Compound & Space group & Method & Result \\
\hline
Li2CoH4 & I4/mmm, #139 & r2SCAN & cell volume (14 atoms) 99.40 Å³; volume per atom 7.100 Å³ \\
GaAl3As2Bi2 & Cm, #8 & vdW-DF2 & volume of the conventional unit cell 486.3 Å³; number of formula units Z 2 \\
Mn3Sn & P63/mmc, #194 & vdW-DF2 & cell volume (Z = 2) 124.0 Å³ \\
SrHf2O4F2 & Pbcn & r2SCAN+rVV10 & volume of the unit cell 452.2 Å³; number of atoms in the cell 36 \\